First-principles data

compound & space group & case & theory & remark & result \\
\hline
MnRhZn2 & I4/mmm & - & DFT (r2SCAN) & - & calculated bandgap energy 0.00 eV \\
Ag2Ga3 & P-3m1 & - & DFT (r2SCAN) & - & real part of the dielectric function at 633 nm -20; ε″(633 nm) 20 \\
ErNiSi2 & Cmcm & - & DFT (r2SCAN) & - & Fermi-level density of states 0.33 per eV per atom \\
Cs3PmEr2S6 & C2/m & - & r2SCAN+rVV10 & - & Bader volume averaged over Cs sites 34.9 Å³; Bader volume averaged over Pm sites 18.5 Å³; Bader volume averaged over Er sites 15.1 Å³; Bader volume averaged over S sites 31.9 Å³ \\
TiNiPd2Pt2 & Pmc21 & - & DFT (r2SCAN) & - & average Bader charge of Ti 1.64 e; average Bader charge of Ni 0.03 e; average Bader charge of Pd -0.16 e; average Bader charge of Pt -0.67 e \\
Mg3Al2Si3O12 & Ia-3d & Li on Mg's site & DD-RSH-CAM & further charges may be stable & transition level ε(0/-1) measured from the VBM 2.36 eV; transition level ε(0/-1) measured down from the CBM 6.88 eV \\
Ca2P6O17 & P21 & - & DFT (r2SCAN) & - & enthalpy of formation -2.55 eV per atom \\
CaBi2O5 & Cmcm & - & DFT (r2SCAN) & - & L* value 41; CIE a* 5; CIE 1976 b* coordinate -4; C* (CIELAB color) 7 \\
LaLuNb2O8 & I-4 & - & r2SCAN+rVV10 & - & mean atomic volume 12.8 Å^3/atom \\
C6H2Cl3OTl (20-1) surface & C2/c & HCl (out of TlHOCl) termination above C, C, Cl (out of HCl), C, C, H (out of HCl), C, C, TlO (out of TlHOCl) and Cl & r2SCAN+rVV10 & - & isotropic surface stress f (tensile positive) 0.0 N/m \\
Pd9CuBi2 & P4/mmm & - & DFT (r2SCAN) & - & palladium 4d occupation number per atom 9.4; occupied Pd 4d band centre relative to EF -2.56 eV; copper 3d occupation number per atom 9.8; occupied Cu 3d band centre relative to EF -1.83 eV; bismuth 6s occupation number per atom 1.7; occupied Bi 6s band centre relative to EF -11.17 eV \\
Y2PdPt5 & Pbam & - & DFT (r2SCAN) & - & L* value 80; CIE a* -4; CIE 1976 b* coordinate -6; C* (CIELAB color) 7 \\
KSb2(PO4)(SO4)2 & P-1 & - & DFT (r2SCAN) & - & elastic stiffness C45 -1.8 GPa; elastic stiffness C46 0.4 GPa; elastic stiffness C56 -5.4 GPa \\
PtSn3S7Se & R3m & - & rSCAN & doubtful: it includes the strain energy of another functional's geometry & enthalpy of formation -0.49 eV per atom \\
NiSeS & P213 & - & DFT (r2SCAN) & - & phonon free energy at 50 K 37 meV per atom; phonon free energy at 100 K 35 meV per atom; phonon free energy at 200 K 20 meV per atom; phonon free energy at 298 K -5 meV per atom; phonon free energy at 600 K -124 meV per atom; phonon free energy at 1000 K -340 meV per atom \\
KVO2(SO4) & P212121 & at 300 K & DFT (r2SCAN) & - & frequency at 50% cumulative lattice thermal conductivity 60 cm⁻¹; frequency at 90% cumulative lattice thermal conductivity 721 cm⁻¹ \\
strontium hexafluorotitanate & Fm-3m & - & DFT (r2SCAN) & - & position of the strongest infrared absorption band 549 cm⁻¹; infrared intensity IIR of the strongest IR-active phonon 2895 km/mol; total intensity of the IR-active modes 3442 km/mol; largest ωLO among the polar modes 685 cm⁻¹ \\
yttrium orthovanadate & I41/amd & - & DFT (r2SCAN) & - & largest phonon frequency in the Brillouin zone 970 cm⁻¹; ωLO,max at Γ 968 cm⁻¹; mean vibrational frequency 391 cm⁻¹; Debye temperature from the mean phonon frequency 749 K; largest gap in the vibrational density of states (VDOS) 267 cm⁻¹; E_ZPE 72.6 meV per atom \\
jadeite (NaAlSi2O6) & - & (11-1) facet, NaO termination above SiO, from the bulk band edges & DFT (r2SCAN) & - & surface ionization potential (IP) 7.59 eV \\
K2MnO3 & Cmcm & - & DFT (r2SCAN) & - & mean atomic volume 15.1 Å^3/atom \\
CdReO4Cl & C2/m & - & DFT (r2SCAN) & - & conduction-band effective mass 4.60 m_e \\
Zr2ZnAl & P4/mmm & - & DFT (PBEsol) & - & enthalpy of formation -0.37 eV per atom \\
HfTi2NiPd3As4 & Pm & - & DFT (r2SCAN) & - & shear modulus 59.1 GPa; E-modulus 155 GPa; lateral contraction ratio ν 0.32; ρ_calc 8.66 g/cc; incompressibility K 139 GPa; universal anisotropy index (5G_V/GR + KV/KR − 6) 0.19 \\
Nb2In & P21/m & - & hybrid DFT (HSE06) & - & mean atomic volume 18.9 Å^3/atom \\